| formula | symmetry | system | method | result |
|---|---|---|---|---|
| ZrCoIrGa | F4̄3m | - | r2SCAN | electronic density of states at the Fermi level N(EF) 0.29 per eV per atom |
| ordered In₀.₂₅Al₀.₇₅As₀.₅Sb₀.₅ | R3m | +3% biaxial strain in the (0001) plane, other dimensions held | PET-OMAD-S (machine-learned potential) | frequency of the lowest Γ-point optical mode (negative values denote imaginary frequencies) 41.39 cm^-1 |